First-principles data

When Ca2(SO3)(SO4) (P-1) is calculated with r2SCAN, the nearest neighbours (S–O) is 1.47 Å and the nearest neighbours (Ca–O) is 2.32 Å.